Cs18Br19 (P2/m); r²SCAN; unit-cell volume (Z = 2): 3222 Å³; volume per atom: 43.54 Å³
NaSr2TlCl6 (R3); GGA-PBEsol; unit-cell volume (hexagonal axes, Z = 3): 922.7 Å³; volume per atom: 30.76 Å³
Ba2Pt2Pd2Sb3 (I-4m2); r²SCAN+D3(BJ)-ATM; unit-cell volume: 455.2 Å³; number of atoms in the cell: 18; volume per atom: 25.29 Å³
Pt4Mn3Al (Im-3m); r²SCAN (remark: not the ground state); unit-cell volume (16 atoms): 238.4 Å³
Sc2Co3Si (P63/mmc); r²SCAN; unit-cell volume: 165.7 Å³; number of atoms in the cell: 12
RuNi5Cu2 (P-6m2); r²SCAN; unit-cell volume: 91.18 Å³; number of atoms in the cell: 8
magnesium orthogermanate (Fd-3m); r²SCAN; unit-cell volume (56 atoms): 561.1 Å³
In4AlAs5 (Imm2); GGA-PBEsol; unit-cell volume: 540.0 Å³; number of formula units Z: 2; volume per atom: 27.00 Å³
Chevrel-phase YMo6S8; r²SCAN; unit-cell volume (hexagonal axes): 819.0 Å³; number of formula units Z: 3
LiSrNbS4 (I-4); r²SCANh; unit-cell volume (Z = 2): 348.9 Å³
AsSb3Se2Te4 (R3m); PET-OMat-S+D3(BJ) (machine-learned potential); unit-cell volume (hexagonal axes, Z = 3): 868.6 Å³; volume per atom: 28.95 Å³
TiCoPtGa (I-4m2); GGA-PBEsol; unit-cell volume: 106.8 Å³; number of formula units Z: 2
SrSnHfZrO6 (R3m); GGA-PBE; unit-cell volume (hexagonal axes, 30 atoms): 441.7 Å³
AlSCl (R3m); rev-vdW-DF2; unit-cell volume (hexagonal axes): 207.8 Å³; number of formula units Z: 3
CaCoNiAs2 (I-4m2); MACE-MPA-0 (machine-learned potential); unit-cell volume (Z = 2): 165.9 Å³
CaCu2O3 (Pmmn); r²SCAN+D3(BJ)-ATM; unit-cell volume: 143.9 Å³; number of atoms in the cell: 12
TlBiTe2 (R-3m); PET-OMAD-S (machine-learned potential); unit-cell volume (hexagonal axes, 12 atoms): 402.9 Å³
ReO3-type uranyl oxide; r²SCAN; unit-cell volume: 70.96 Å³; number of atoms in the cell: 4
Hf2Ni5N (Cmcm); r²SCAN; unit-cell volume (32 atoms): 399.7 Å³
silver fluoroborate (Cmcm); GGA-PBE; unit-cell volume: 351.1 Å³; number of atoms in the cell: 24; volume per atom: 14.63 Å³
LiBaNb2O6F (I-4m2); r²SCAN; unit-cell volume (22 atoms): 309.5 Å³
VPtSi (F-43m); r²SCAN; unit-cell volume: 194.5 Å³; number of atoms in the cell: 12; volume per atom: 16.21 Å³
RbMnZrF7 (Cmcm); r²SCAN+U+rVV10; unit-cell volume (Z = 4): 598.0 Å³
α-YDS; r²SCAN+rVV10; unit-cell volume (Z = 4): 520.5 Å³
copper indium selenide (Pmm2); GGA-PBEsol; unit-cell volume: 99.65 Å³; number of formula units Z: 1; volume per atom: 24.91 Å³
Cu3Al2 (C2/m); EAM (force field); unit-cell volume (Z = 2): 127.2 Å³
perovskite potassium tantalum oxide; DFT-LDA; unit-cell volume (5 atoms): 61.53 Å³
CaAgSb (P-6m2); PET-MAD-S 1.6 (machine-learned potential); unit-cell volume: 234.7 Å³; number of atoms in the cell: 9
MgCuW2O8 (P2); GGA-PBE; unit-cell volume (12 atoms): 135.3 Å³; volume per atom: 11.28 Å³
Pd6AuAl2 (Fmmm); GGA-PBEsol; unit-cell volume (36 atoms): 525.3 Å³
Ga18Se17 (C2/m); r²SCAN+rVV10; unit-cell volume (Z = 4): 3461 Å³
Ca5Zn3Ge4O16 (P-1); r²SCAN; unit-cell volume (Z = 1): 371.8 Å³; volume per atom: 13.28 Å³